{"compound": "SnPbSSe", "space_group": "P2/m, monoclinic", "method": "DFT-r2SCAN", "mean distance from the Pb site to its 6 nearest neighbours [Å]": 3.034}